Calculated properties

Task: estimate the r2SCAN and r2SCAN+rVV10 result for Na2CdSnS4 [I-4].
Answer: n_o 2.060 and refractive index n_c (E ∥ c) 2.057

Task: estimate the DFT-r2SCAN result for monoclinic MgCd2O3 (magnesium cadmium oxide) [Cc, #9].
Answer: RI for light linearly polarised in the direction θ = 29° (from z), φ = 0° (from x) 2.105, refractive index for polarisation parallel to the b-axis 2.111 and RI for light linearly polarised in the direction θ = 61° (from z), φ = 180° (from x) 2.120

Q: What does DFT-r2SCAN give for hexagonal Rb2ThF6 (rubidium thorium fluoride) [P-62m, #189]?
A: The n_o is 1.503 and the refractive index n_c (E ∥ c) is 1.533.

Q: What does DFT-r2SCAN give for rhombohedral GaAlAsP [R3m, #160]?
A: The n_o is 2.990 and the refractive index n_c (E ∥ c) is 3.001.

Task: estimate the DFT-r2SCAN result for trigonal SrNiTeO6 [P312, #149].
Answer: n_o 2.342 and refractive index n_c (E ∥ c) 1.810

Task: estimate the DFT-r2SCAN result for tetragonal K5Nb(CN)8 [I-4, #82].
Answer: n_o 1.710 and refractive index n_c (E ∥ c) 1.669

Q: What does DFT-r2SCAN give for Mg2SeS [P-4m2]?
A: The n_o is 2.002 and the refractive index n_c (E ∥ c) is 2.003.

Task: estimate the r2SCAN and r2SCAN+rVV10 result for monoclinic KTbGeS4 [P21, #4].
Answer: RI for light linearly polarised in the direction θ = 3° (from z), φ = 0° (from x) 1.955, refractive index for polarisation parallel to the b-axis 2.196 and RI for light linearly polarised in the direction θ = 87° (from z), φ = 180° (from x) 2.250

Task: estimate the DFT-r2SCAN result for triclinic RuSi4P4 [P1, #1].
Answer: RI for light linearly polarised in the direction θ = 45° (from z), φ = −16° (from x) 3.620, RI for light linearly polarised in the direction θ = 89° (from z), φ = 76° (from x) 3.664 and RI for light linearly polarised in the direction θ = 45° (from z), φ = 167° (from x) 3.721

Task: estimate the DFT-r2SCAN result for rhombohedral CaGa2Sb2O7 [R32, #155].
Answer: n_o 1.946 and refractive index n_c (E ∥ c) 1.787

Task: estimate the DFT-r2SCAN result for monoclinic Na(C2H5O2N)(NO3) (glycine sodium nitrate) [Cc, #9].
Answer: RI for light linearly polarised in the direction θ = 71° (from z), φ = 0° (from x) 1.417, RI for light linearly polarised in the direction θ = 19° (from z), φ = 180° (from x) 1.541 and refractive index for polarisation parallel to the b-axis 1.557

Q: What does r2SCAN and r2SCAN+rVV10 give for tetragonal C24H20BCs (caesium tetraphenylborate) [I-42m, #121]?
A: The n_o is 1.645 and the refractive index n_c (E ∥ c) is 1.628.

Q: What does DFT-r2SCAN give for tetragonal LaYCu2O2Te2 [P4mm, #99]?
A: The n_o is 2.909 and the refractive index n_c (E ∥ c) is 2.699.

Task: estimate the DFT-r2SCAN result for defect chalcopyrite mercury gallium telluride [I-4, #82].
Answer: n_o 3.180 and refractive index n_c (E ∥ c) 3.144

Q: What does DFT-r2SCAN give for CdZn4Se4S [Imm2]?
A: The n (E ∥ a) is 2.497, the refractive index for polarisation parallel to the b-axis is 2.497 and the refractive index n_c (E ∥ c) is 2.501.

Task: estimate the DFT-r2SCAN result for orthorhombic CsErSiS4 [P212121, #19].
Answer: n (E ∥ a) 2.159, refractive index for polarisation parallel to the b-axis 2.119 and refractive index n_c (E ∥ c) 1.953